Ba2SrSi6O12N2 (space group P-3) | r2SCAN shifted to the HSE06 gap | refractive index in the long-wavelength limit: 1.69 | electronic dielectric constant: 2.86 | n(589 nm): 1.71 | Δn(λ → ∞): 0.013 | birefringence (λ = 589 nm): 0.013 | constringence: 67
Ca4Th3UN8 (space group R-3m) | r²SCAN | Fermi-level DOS including spin-orbit effects: 0.31 per eV per atom
La2AgP2O (space group C2/m), conduction electrons | HSE06+SOC | thermopower S with 1e+18 carriers/cm³ at 300 K: -459 uV/K | thermopower S with 1e+19 carriers/cm³ at 300 K: -265 uV/K | thermopower S with 1e+20 carriers/cm³ at 300 K: -102 uV/K | thermopower S with 1e+21 carriers/cm³ at 300 K: -21 uV/K
La3N2 (space group P-3m1) | r2SCAN+rVV10 | average interband contribution to Im(ε) in the 800–2500 nm range: 18
ZnCr2O6 (space group C2/m) | r2SCAN+SOC | Cr orbital moment for magnetization along the b axis: -0.013 μ_B | local orbital moment on Cr with [0.27 0 1] as the spin quantisation axis: -0.009 μ_B
La6CoPd2 (space group P2_1/c) | r²SCAN | dNN(La–Co): 2.62 Å | dNN(La–Pd): 2.97 Å
RbYAuTe3 (space group Cmcm) | r2SCAN+rVV10 | Y 4d PDOS at EF (states/eV/Y atom): 0.15 | Au 5d PDOS at EF (states/eV/Au atom): 0.36 | Te 5s PDOS at EF (states/eV/Te atom): 0.004 | Te 5p PDOS at EF (states/eV/Te atom): 0.73
Ta3Mo5 (space group Imm2), -1% equibiaxial strain in (100) | r²SCAN | a-axis lattice constant: 3.227 Å | unit-cell parameter b: 4.477 Å | unit-cell parameter c: 17.98 Å | density: 13.08 g/cc | nearest-neighbor distance averaged over all atoms: 2.728 Å | minimum first-shell coordination distance d_min of Ta: 2.713 Å
VRuB (space group P-62m) | r²SCAN | theoretical band-gap energy: 0.00 eV
BaZn2Ga2 (space group I4/mmm) | r²SCAN | worst-axis resistivity scaling figure of merit ρ0 × λ: 19.5 ×10⁻¹⁶ Ω m²
YAgOTe (space group P4/nmm), at a temperature of 300 K | r²SCAN | intragranular κ_lat along the a axis (grain size 100 nm): 2.1 W/mK | b-axis lattice thermal conductivity of a single 100 nm grain: 2.1 W/mK | c-axis lattice thermal conductivity of a single 100 nm grain: 0.49 W/mK
Cd3BeSe4 (space group I-42m) | r²SCAN | ΔEf: -0.79 eV atom⁻¹
BiCu2O4 (space group I4_1/a), gap: HSE06, wavelength: 193, period: 100, width: 30, height: 200 | Meep, on r2SCAN+U with the gap of HSE06 | wire grid polarizer contrast ratio at 193 nm: 50.7 dB | wire-grid polarizer transmittance at 193 nm: 18 %
CoBe3 (space group I4/mmm), double counting: fixed, kelvin: 600 | r2SCAN+DMFT at 600 K with a fixed double counting, paramagnetic | DMFT bandgap Eg in the PM phase: 0.0 eV
Bi2Au4O5 (space group Pnna) | HSE | magnetic moment per atom: 0.00 Bohr magnetons per atom
Ag2Pd3Se6 (space group C2/m) | r²SCAN | bare Drude plasma energy: 3.32 eV | lowest of the three principal unscreened plasma energies: 2.95 eV | ħω of the lowest plasmon: 17.35 eV | plasmonic quality factor −ε1/ε2 at 633 nm: 0.45 | opaque-surface solar absorptance α_sol: 37 % | daylight transmittance of a 10 nm film: 27 %
BaMn(CO3)F2 (space group P6_3/m) | r2SCAN+U | Curie–Weiss temperature: -45 K; vs experiment: BaMn(CO3)F2 (phase not stated): Curie-Weiss temperature = -52 K (Curie-Weiss fit above 90 K, magnetic susceptibility)
K2PuF6 (space group Immm) | r²SCAN | dNN(Pu–F): 2.20 Å | dNN(K–F): 2.65 Å
U3Pt3Sn4 (space group I-43d) | r²SCAN | U 6d PDOS at EF (states/eV/U atom): 0.65 | U 5f PDOS at EF (states/eV/U atom): 1.45 | Pt 5d PDOS at EF (states/eV/Pt atom): 0.29 | Sn 5s PDOS at EF (states/eV/Sn atom): 0.035 | Sn 5p PDOS at EF (states/eV/Sn atom): 0.50
BaSiF6 (space group Fm-3m), +1.5% biaxial strain in the (001) plane | HSE06+BSE | binding energy Eb of the lowest-energy direct exciton: 2.086 eV | n(589 nm) with excitonic effects: 1.378
FrNiVF6 (space group Imma) | r2SCAN+U shifted to the HSE06 gap | refractive index in the long-wavelength limit: 1.55 | electronic dielectric constant: 2.39 | n(589 nm): 1.56 | Δn(λ → ∞): 0.030 | birefringence (λ = 589 nm): 0.031 | constringence: 67
Pt2CuZn (space group Fm-3m) | HSEsol | density of states within about 0.2 eV of the Fermi energy: 0.120 states/eV per atom
MnZrTe4 (space group P2/m) | r2SCAN+rVV10 | worst-axis resistivity scaling figure of merit ρ0 × λ: 46.4 ×10⁻¹⁶ Ω m² | spin polarization of the current: 44 %
LaPdCuGe2 (space group P4/nmm) | r²SCAN | absorption cross section per particle volume (C_abs/V) for a small sphere immersed in water, 400 to 700 nm: 19 μm²/μm³ | absorption cross section per particle volume (C_abs/V) for a small sphere immersed in water, 700 to 1350 nm: 8.1 μm²/μm³
LaFe12B6 (space group R-3m) | r²SCAN | magnetic moment at the La site: -0.17 μ_B | magnetic moment at the B site: -0.19 μ_B
YAlO2S (space group P4mm), at a temperature of 300 K | r²SCAN | cubic-to-harmonic force ratio in percent at classical thermal displacements: 13 | 4ph percentage of the scattering rate of heat-carrying modes: 4 | coherences' conductivity κC as a percentage of total lattice thermal conductivity: 1
TmAgSe2 (space group P2_12_12_1), Pm substitutional on Tm, at the chemical potential limit most favorable to the defect | r2SCAN with HSE06 band edges | defect formation enthalpy with the Fermi energy at midgap: 0.08 eV
Cu(111) on an IrSi(011) (MnP structure) substrate | r2SCAN+rVV10 | work of interfacial separation per unit area: 3.16 J/m² | interfacial work of adhesion (bounded above by 2γ of the metal): 3.16 J/m² | wetting angle θ: 45 degrees | interfacial distance: 1.74 Å
Sn4MgS5 (space group R-3m), using the Pb4MgS5 cell parameters | r²SCAN | density of states within about 0.2 eV of the Fermi energy: 0.018 states/eV per atom
BaMg9Al3 (space group C2/m) | r²SCAN | worst-axis resistivity scaling figure of merit ρ0 × λ: 27.1 ×10⁻¹⁶ Ω m²
rhombohedral RbLaO2(10-14)/tetragonal LaOF(100) interface, coincidence cell 2 | r2SCAN+rVV10 | interface separation energy: 1.11 J/m² | shortest film–substrate distance: 2.37 Å | dipole potential step across the interface: -0.771 eV
YPdZnGa2 (space group I-4m2) | r²SCAN | density of states at the Fermi energy: 0.51 per eV per atom